Simulation summary

At the TM level, Ga2Al2PSb3 (C2) shows a volume of the unit cell of 419.5 Å³ and a number of formula units Z of 2. At the r2SCAN level, Pb6Se5Te (C2/m) shows a volume of the unit cell of 728.7 Å³ and a number of formula units Z of 2. According to PBE, PbZnAg₄Li₂ (R3̄m) has a volume of the unit cell (hexagonal axes, 24 atoms) of 431.2 Å³ and a volume per atom of 17.97 Å³. According to SevenNet-l3i5 (machine-learned potential), half-Heusler MgPdSb (F-43m) has a volume of the unit cell (12 atoms) of 256.3 Å³ and a volume per atom of 21.36 Å³. At the SevenNet-0 (machine-learned potential) level, La2Pt2Hg (Immm) (remark: doubtful: it relaxed to a cell whose proportions differ from the given one's by over 8%) shows a volume of the unit cell of 247.2 Å³ and a number of atoms in the cell of 10. At the PBEsol level, Al₂NiRh (P4/mmm) shows a volume of the unit cell (Z = 1) of 49.90 Å³. At the PBEsol level, Sn3Ge3SeSTe4 (Cm) shows a volume of the unit cell (24 atoms) of 642.4 Å³. According to PBEsol, MgIrZn2 (I4/mmm) has a volume of the unit cell of 113.3 Å³, a number of formula units Z of 2 and a volume per atom of 14.17 Å³. According to PET-MAD-S 1.6 (machine-learned potential), Al₂Cd₃MgCa₆ (I4mm) has a volume of the unit cell of 661.0 Å³ and a number of formula units Z of 2. At the r²SCAN+rVV10 level, TiNbMoZn (P4mm) shows a volume of the unit cell (Z = 1) of 63.97 Å³. According to SevenNet-0 (machine-learned potential), Co₃Rh (P6̄m2) has a volume of the unit cell (4 atoms) of 46.99 Å³. At the r²SCAN+rVV10 level, InYO₂ (R3̄m) shows a volume of the unit cell (hexagonal axes, Z = 3) of 202.0 Å³. At the PET-OMat-S (machine-learned potential) level, Au₈MnTiSc₂ (I4/mmm) shows a volume of the unit cell (Z = 2) of 428.9 Å³ and a volume per atom of 17.87 Å³. According to r²SCAN+U+rVV10, Mn₂NaRb₃Cl₈ (P3̄m1) has a volume of the unit cell (14 atoms) of 414.7 Å³ and a volume per atom of 29.62 Å³. According to r2SCAN, Sr2ZrSnO6 (P21/c) has a volume of the unit cell (20 atoms) of 272.6 Å³. At the SevenNet-l3i5 (machine-learned potential) level, Sn7Pb7Si2 (P3m1) (remark: doubtful: it relaxed to a cell whose proportions differ from the given one's by over 8%) shows a volume of the unit cell (Z = 1) of 599.2 Å³ and a volume per atom of 37.45 Å³.